Compound	Symmetry	Method	Electron effective mass m* [m_e]
NpTlRb$_2$F$_8$	I$\bar{4}$m2	r2SCAN	38.00